crystal & symmetry & system & theory & vacuum work function [eV] \\
\hline
Nb$_5$B$_6$ & Cmmm, No. 65 & (010) surface plane, Nb termination above B and B & r2SCAN & 3.9 \\